DFT results

- BaZn(BO₃)F (space group P-6, #174): r²SCAN static dielectric constant 10
- NbSbP2O10 (space group P4mm), -1.6% biaxial strain in the (001) plane: GGA-PBEsol static dielectric constant 12